First-principles data

r²SCAN+rVV10 with HSE06 band edges predicts that P63/mcm Sc5Si3(0001) on P-421m BaS3(101) (remark: this method failed a lab check: a barrier's change between two metals on one substrate) has an electron barrier of 0.96 eV and a hole barrier of 1.49 eV.
r2SCAN gives interfacial As occupying an Ge-or-Si site in the C49-TiSi2(010)/Si0.5Ge0.5(001) contact (areal density 1.62 × 10¹⁴ cm⁻²) (remark: an idealized interface; this method failed its lab check) an electron barrier of 0.48 eV and a hole barrier of 0.11 eV.
r²SCAN with HSE06 band edges predicts that ZnO(10-10) contacted by Ca5Au2 (remark: this method failed its lab check) has an electron barrier of -0.11 eV and a hole barrier of 2.61 eV.
r²SCAN with HSE06 band edges predicts that ZnO(0001) contacted by Y5Ge3 (remark: this method failed its lab check) has an electron barrier of -0.64 eV and a hole barrier of 3.14 eV.
r²SCAN+rVV10 with HSE06 band edges predicts that WSi2(110)/WSSe monolayer (S side down) (remark: this method failed a lab check: a barrier's change between two contacts, against spectra) has an electron barrier of 0.436 eV and a hole barrier of 1.494 eV.
r²SCAN+rVV10 with HSE06 band edges predicts that cubic YSe(100) on SiO2(001) [I-42d], coincidence cell 2 (remark: this method failed a lab check: a barrier's change between two metals on one substrate) has an electron barrier of 2.39 eV and a hole barrier of 5.44 eV.
r²SCAN with HSE06 band edges predicts that HfSn on c-BN(001) (remark: this method failed its lab check) has an electron barrier of 2.54 eV and a hole barrier of 3.24 eV.
r²SCAN with HSE06 band edges gives 4H-SiC(0001) contacted by RhO2 (remark: this method failed its lab check) an electron barrier of 1.64 eV and a hole barrier of 1.49 eV.
r²SCAN+rVV10 with HSE06 band edges gives Sb(0001) on YF3(111) (β-YF3 type) an electron barrier of 4.58 eV.
r²SCAN with HSE06 band edges gives PtSi on Si(110), with segregated P (remark: this method failed its lab check) an electron barrier of 0.52 eV and a hole barrier of 0.60 eV.
r²SCAN+rVV10 with HSE06 band edges predicts that Al3Sc(111) on LiYF4(112) (scheelite type) has an electron barrier of 3.36 eV.
r²SCAN+rVV10 with HSE06 band edges predicts that 1T-TaS2/ZrS3 monolayer (remark: this method failed a lab check: a barrier's change between two contacts, against spectra) has an electron barrier of 0.656 eV and a hole barrier of 1.368 eV.
r²SCAN+rVV10 with HSE06 band edges gives CuAu(101) on HfO2(−111) (baddeleyite structure) an electron barrier of 2.20 eV.
r²SCAN with HSE06 band edges predicts that Pb on 4H-SiC(000-1) (remark: this method failed its lab check) has an electron barrier of 2.77 eV and a hole barrier of 0.37 eV.
r²SCAN with HSE06 band edges gives 3C-SiC(001) contacted by Sn (remark: this method failed its lab check) an electron barrier of 0.58 eV and a hole barrier of 1.65 eV.
r²SCAN+rVV10 with HSE06 band edges predicts that Ir(001) on LaOBr(001) (matlockite type) has an electron barrier of 1.88 eV.
r²SCAN+rVV10 with HSE06 band edges gives Au(001) on TiO2(101) (anatase structure) an electron barrier of 0.41 eV. When Au on TiO2 is measured, the Schottky barrier for electrons is 1.1 eV (approximate).
r²SCAN+rVV10 with HSE06 band edges gives Pd(001) on HfO2(210) (polar orthorhombic hafnia structure) an electron barrier of 3.31 eV.
r²SCAN+rVV10 with HSE06 band edges gives R-3m As(0001) on C2/c Ta2O5(110) (remark: this method failed a lab check: a barrier's change between two metals on one substrate) an electron barrier of 2.29 eV and a hole barrier of 2.40 eV.
r²SCAN with hybrid band edges predicts that Si with an amorphous Ga0.6Ta0.4O1.9 overlayer (remark: a learned potential made the glass; this method failed its lab check) has an electron barrier of 0.571 eV and a hole barrier of 4.204 eV.
r²SCAN+rVV10 with HSE06 band edges predicts that I4/mmm In(110) on F-43m ZnS(100) (remark: this method failed a lab check: a barrier's change between two metals on one substrate) has an electron barrier of 1.31 eV and a hole barrier of 2.10 eV. When In on ZnS is measured, the Schottky barrier for electrons is 1.5 eV (298 K, vacuum-cleaved surface, photoresponse).
r²SCAN+rVV10 with HSE06 band edges predicts that P63/mmc CuS(0001) on Cmcm Ca3VN3(010) (remark: this method failed a lab check: a barrier's change between two metals on one substrate) has an electron barrier of 1.46 eV and a hole barrier of 0.45 eV.
r²SCAN with HSE06 band edges gives CdS(000-1) contacted by Zn (remark: this method failed a lab check: a barrier's change between two contacts on one III–V crystal; this method failed a lab check: a barrier's change between two nitrides or other such compounds on Si or Ge) an electron barrier of -0.17 eV and a hole barrier of 2.33 eV.
r²SCAN with HSE06 band edges gives InGaAs2(110) contacted by LaOs2 (remark: this method failed its lab check) an electron barrier of -0.06 eV and a hole barrier of 0.58 eV.
r²SCAN with HSE06 band edges gives Sc3In on GaN(10-10) (remark: this method failed its lab check) an electron barrier of 0.74 eV and a hole barrier of 2.41 eV.
r²SCAN with HSE06 band edges predicts that Mg2Y on 6H-SiC(000-1) (remark: this method failed its lab check) has an electron barrier of 1.34 eV and a hole barrier of 1.57 eV.
r²SCAN+rVV10 with HSE06 band edges gives Al(111) on KCl(001) (rock salt type) an electron barrier of 2.55 eV.
r²SCAN+rVV10 with HSE06 band edges predicts that Pmmn Ag3Sn(001) on P63/mmc BN(0001) (remark: this method failed a lab check: a barrier's change between two metals on one substrate) has an electron barrier of 2.77 eV and a hole barrier of 2.75 eV.
r²SCAN+rVV10 with HSE06 band edges gives monoclinic HfTe3(001) on tetragonal LaOF(100) (remark: this method failed a lab check: a barrier's change between two metals on one substrate) an electron barrier of 5.35 eV and a hole barrier of 1.04 eV.
r²SCAN+rVV10 with HSE06 band edges gives orthorhombic YSi(010) on rhombohedral ZnGeO3(0001) (remark: this method failed a lab check: a barrier's change between two metals on one substrate) an electron barrier of -0.22 eV and a hole barrier of 4.68 eV.
r²SCAN+rVV10 with HSE06 band edges predicts that hexagonal Zr(10-10) on orthorhombic Ag2BaSnSe4(010) (remark: this method failed a lab check: a barrier's change between two metals on one substrate) has an electron barrier of 0.29 eV and a hole barrier of 0.58 eV.
r²SCAN with HSE06 band edges predicts that Ga2AsSb(110) contacted by Rh (remark: this method failed a lab check: a barrier's change between two contacts on one III–V crystal; this method failed a lab check: a barrier's change between two nitrides or other such compounds on Si or Ge) has an electron barrier of 0.15 eV and a hole barrier of 0.26 eV.